Computed values

With r²SCAN+rVV10, we obtain for BaLa2Se4 (Cmcm) a highest lattice vibrational frequency of 221 cm^-1, a highest Γ-point LO phonon wavenumber of 221 cm^-1, an arithmetic mean of the phonon frequencies of 111 cm^-1, a T_D derived from the average phonon frequency of 213 K, a largest gap in the phonon spectrum of 0 cm^-1 and a vibrational zero-point energy of 20.7 meV atom⁻¹.
Calculations on Ti4Co3Zn (Pmmm) with r²SCAN yield a CIE L* of 75, a redness (a*) of 0.00, a color parameter b* of -4 and a C*_ab of 4.
With r²SCAN, we obtain for Mg16TaAl12 (R3m) a computed SOC-corrected band gap of 0.00 eV.
Calculations on the (001) surface of Ge4Te3Se (P2/c) (ending in 2 Ge over Te3Se, from the bulk band edges) with HSE yield a surface EA of 3.72 eV.
With r²SCAN+rVV10, we obtain for C6H8MnN2O4S (Cmcm) a mean local plus induced spin moment per Mn atom of 5 μ_B.
With r²SCAN, we obtain for CaAuZn3 (I4mm) a heat of formation of -0.40 eV per atom.
With r²SCAN+D3(BJ), we obtain for TaMo3ReS10 (Cm) a mean atomic volume of 18.0 A^3/atom.
With r²SCAN+rVV10, we obtain for Sc substituting for Ni in NiSi2 (Fm-3m) (1 in 8) (remark: doubtful: it includes the strain energy of another functional's geometry) a substitution energy E_sub of 2.74 eV.
With r²SCAN+U shifted to the HSE06 gap, we obtain for Ga2V4O9 (C2/c) a computed absorption onset energy minus bandgap of 0.02 eV, a threshold energy for direct absorption of 10 per micrometer of 2.70 eV, a 589 nm absorption coefficient due to k-conserving transitions of 0.00 per μm and an ideal solar cell efficiency η (thickness L = 0.5 μm, direct absorption) of 13.9 %.
Calculations on RuCo4NiTi2 (R-3m) with r²SCAN (remark: doubtful) yield a mean atomic volume of 12.5 A^3/atom.
With r²SCAN, we obtain for Ni2TaIn (Fm-3m) a total DOS at the Fermi energy calculated with SOC of 0.51 per eV per atom.
Calculations on M′-type NdTaO4 with r²SCAN (remark: without LO-TO splitting) yield a top zone-centre optical mode of 806 cm^-1.
Calculations on conduction electrons in Ba5Se4S (Immm) with HSE06 + spin-orbit coupling yield a highest power factor normalised by the relaxation time at 300 K of 9.5 ×10¹⁰ W/(m K² s), a highest power factor normalised by the relaxation time at 600 K of 28 ×10¹⁰ W/(m K² s) and a highest power factor normalised by the relaxation time at 900 K of 51 ×10¹⁰ W/(m K² s).
Calculations on F at the O position in C5H5AgClN3O3 (P2_12_12) (Wyckoff position 4c at (0.13, 0.4, 0.53), chemical potentials set by the host's decomposition phases) with r²SCAN+rVV10 with HSE06 band edges yield a formation energy for E_F in the middle of the band gap of 0.13 eV.
With r²SCAN, we obtain for BaB2O4 (Pbcn) an α_e of 2.91, a polaron binding energy for electrons of 160 meV, an electron polaron effective mass of 1.0 m₀, a hole Fröhlich parameter α_h of 8.77 and a mean longitudinal optical phonon energy of 52 meV.
With r²SCAN, we obtain for Pd2Pt3B2 (C2/m) a 46 component of the elastic stiffness tensor in Voigt notation of 15.7 GPa.
Calculations on Ba4SiP4 (P-43n) with r²SCAN+rVV10 yield a G of 23.0 GPa, an elastic modulus of 59.1 GPa, a ν of 0.28, a volumetric mass density of 4.22 g cm⁻³, a bulk modulus of 45.4 GPa and a Ranganathan–Ostoja-Starzewski anisotropy index of 0.43.
With r²SCAN+rVV10 with HSE06 band edges, we obtain for Ga on Al's site in Cu2GaAlTe4 (I-4) (in the growth that favours it most) a formation energy for E_F in the middle of the band gap of 0.00 eV.
Calculations on Mg4SnSSe4 (R3m) with r²SCAN yield an average electron effective mass of 0.30 m₀.
With HSE06+D3, we obtain for C20H14N2 (P-1) (at 3 GPa) an average electron effective mass of 2.24 m₀.
Calculations on Y2Ti2Si3 (C2/c) with r²SCAN yield a heat of formation of -0.82 eV per atom.
Calculations on conduction electrons in Au2O(SeO3)2 (Pba2) with r²SCAN + spin-orbit coupling yield a Seebeck coefficient (1e+18 cm⁻³ doping, 300 K) of -513 μV K⁻¹, a Seebeck coefficient (1e+19 cm⁻³ doping, 300 K) of -317 μV K⁻¹, a Seebeck coefficient (1e+20 cm⁻³ doping, 300 K) of -141 μV K⁻¹ and a Seebeck coefficient (1e+21 cm⁻³ doping, 300 K) of -44 μV K⁻¹.
With r²SCAN, we obtain for WNi2Ru (P4/mmm) a free-carrier plasma energy without interband screening of 4.28 eV, an unscreened plasma energy (minimum over polarisation directions) of 4.18 eV, a lowest plasmon energy ħω_pl of 9.56 eV, a −ε′/ε″ (633 nm) of 0.12, a solar absorptivity of the opaque material of 34 % and a T_vis of a 10 nm film of 11 %.
With HSE, we obtain for In2Te2S (C2/m) a computed E_g of 1.92 eV.